Simulation summary

When a two-dimensional crystal of GaInS$_{2}$ [Cm, #8] (3-layer stack) is calculated with rev-vdW-DF2, the cleaving energy is 0.43 J/m2.